r2SCAN run on tetragonal Al5CoMn [P4/mmm, tetragonal] finished: unit cell volume = 103.0 Å³, number of formula units Z = 1
SevenNet-l3i5 (machine-learned potential) run on orthorhombic Zn2SnO3 [Imm2, orthorhombic] finished: unit cell volume = 175.0 Å³, number of formula units Z = 2
PBEsol run on cubic AuSbAs [P2_13, cubic] finished: unit cell volume (Z = 4) = 267.0 Å³
r2SCAN run on orthorhombic Sr(OH)F (strontium hydroxide fluoride) [Pmn2_1, orthorhombic] finished: unit cell volume (8 atoms) = 116.5 Å³